Compound	Symmetry	Method	Remark	Result
Cd2SrAs2	P-3m1	DFT (PBEsol)	-	volume of the conventional unit cell (Z = 1) 125.3 Å³; volume per atom 25.07 Å³
CsW2O6	Fd-3m	DFT (PBE)	-	volume of the conventional unit cell (Z = 8) 1137 Å³; volume per atom 15.79 Å³
CaY3Al8	R3m	PET-OMAD-S (machine-learned potential)	-	volume of the conventional unit cell (hexagonal axes, Z = 3) 720.0 Å³; volume per atom 20.00 Å³
rocksalt gallium mononitride	Fm-3m	HSE06 hybrid DFT	-	volume of the conventional unit cell (8 atoms) 74.56 Å³; volume per atom 9.320 Å³
HfNi15Y16O56	R-3m	r2SCAN+U	-	volume of the conventional unit cell (hexagonal axes) 2870 Å³; number of atoms in the cell 264; volume per atom 10.87 Å³
La2GeTe	Pmmn	r2SCAN+rVV10	-	volume of the conventional unit cell 260.4 Å³; number of atoms in the cell 8
ordered Hf0.5Ti0.5Si2	F222	DFT (PBE)	-	volume of the conventional unit cell (24 atoms) 368.0 Å³; volume per atom 15.33 Å³
CuPd3H4	Pbam	r2SCAN meta-GGA	-	volume of the conventional unit cell 138.7 Å³; number of atoms in the cell 16; volume per atom 8.670 Å³
PbFeCa2O6	I4/m	CHGNet 0.3.0 (machine-learned potential)	not the ground state	volume of the conventional unit cell 258.4 Å³; number of atoms in the cell 20
CuPt-ordered Ga2AsSb	R3m	PET-OMAD-S (machine-learned potential)	-	volume of the conventional unit cell (hexagonal axes) 307.0 Å³; number of formula units Z 3; volume per atom 25.58 Å³
CdBaF4	Cmc21	r2SCAN+rVV10	-	volume of the conventional unit cell (Z = 4) 397.2 Å³
CrNa2Cl4	P21/c	r2SCAN+U+rVV10	-	volume of the conventional unit cell 307.6 Å³; number of formula units Z 2